Computed values

Ba₁₄Rh₃Au₆ (Cm) | r²SCAN | average Bader volume of Ba: 34.4 Å^3 | average Bader volume of Rh: 41.4 Å^3 | average Bader volume of Au: 46.9 Å^3
Ba₂Cu₂Cd₂S₅ (C2/m) | r²SCAN | ΔHf: -1.25 eV atom⁻¹
LiCu₃ZrTe₄ (P4̄3m), [001], [110] shear strain component = +1.2% | HSE03 | calculated band gap: 1.98 eV
K3NaAg4(NO3)4F4 (P1) | HSE06 | calculated band gap: 4.01 eV
IrAu₂Sn₄ (C2/m) | r²SCAN | V/N: 22.7 Å³ per atom
gamma-GaSe (R3m) | vdW-DF-cx | ΔHf: -0.55 eV atom⁻¹; vs measured: GaSe (phase not stated): formation enthalpy = -38 kcal/mol, or -0.824 eV/atom (298 K)
ordered ZnIn₁.₅Ga₃.₅ (P2/m) | r²SCAN | bare Drude plasma energy: 7.41 eV | lowest principal unscreened plasma frequency: 6.47 eV | lowest plasmon energy: 12.66 eV | −Re(ε)/Im(ε) at a wavelength of 633 nm: 1.4 | αs (opaque sample): 15 % | visible light transmittance of a 10 nm film: 12 %
OsSbS (P21/c), at 600 K | r²SCAN | lattice thermal conductivity: 13 W/mK | isotopically pure lattice thermal conductivity: 13 W/mK | lattice thermal conductivity at a crystallite size of 100 nm: 7.8 W/mK | lattice thermal diffusivity (D_lat): 6.1 mm²/s | volumetric heat capacity at constant volume: 2.16 MJ/(m³ K) | anharmonic phonon line width in % of frequency (heat-capacity-weighted average): 0.71